Simulation summary

According to r2SCAN+U shifted to the HSE06 gap, Sr3NiScO6 (space group No. 15) has a refractive index at 589 nm (at 13° from c) of 2.01, a refractive index at 589 nm (along b) of 2.10 and a refractive index at 589 nm (at 17° from a) of 2.33. According to r2SCAN+rVV10 shifted to the HSE06 gap, Rb2KNpCl8 (space group No. 10) has a refractive index at 589 nm (at 3° from a) of 1.65, a refractive index at 589 nm (along b) of 1.67 and a refractive index at 589 nm (nearly perpendicular to the ab plane) of 1.80. According to r2SCAN+rVV10 shifted to the HSE06 gap, C12H16F4O4 (space group P-1) has a refractive index at 589 nm (at 32° from c) of 1.52, a refractive index at 589 nm (at 50° from a) of 1.58 and a refractive index at 589 nm (at 26° from b) of 1.61. At the r2SCAN+rVV10 shifted to the HSE06 gap level, Rb2Ag2NpTe4 (space group No. 12) shows a refractive index at 589 nm (at 11° from a) of 2.41, a refractive index at 589 nm (at 20° from b) of 2.64 and a refractive index at 589 nm (at 22° from c) of 2.71. According to r2SCAN shifted to the HSE06 gap with spin–orbit coupling, RbPbGaF6 (space group P312) has a refractive index at 589 nm (across c) of 1.54 and a refractive index at 589 nm (along c) of 1.50. At the r2SCAN shifted to the HSE06 gap level, KEuMo2O8 (potassium europium double molybdate) (space group No. 2) shows a refractive index at 589 nm (at 45° from c) of 1.99, a refractive index at 589 nm (at 37° from b) of 2.02 and a refractive index at 589 nm (at 29° from a) of 2.02. According to r2SCAN+rVV10 shifted to the HSE06 gap, C8H8N2OS (space group No. 2) has a refractive index at 589 nm (at 32° from a) of 1.60, a refractive index at 589 nm (at 44° from b) of 1.96 and a refractive index at 589 nm (at 46° from b) of 2.37. At the r2SCAN+rVV10 shifted to the HSE06 gap level, Cs2ThSnTe4 (space group P2/m) shows a refractive index at 589 nm (nearly perpendicular to the ab plane) of 2.83, a refractive index at 589 nm (along b) of 3.58 and a refractive index at 589 nm (at 3° from a) of 3.85.